{"compound": "Ba2AsS3I", "space_group": "Pnma", "system": "I self-interstitial", "method": "the study of a defect in DD-RSH-CAM (with r2SCAN+rVV10's lattice and size correction)", "donor ionisation energy EC − ED calculated with DD-RSH-CAM [eV]": 2.86, "DD-RSH-CAM acceptor ionisation energy of the defect, measured from the valence band edge [eV]": 1.75, "DD-RSH-CAM energy separation between the deepest defect level and the nearer of the VBM and CBM [eV]": 1.75}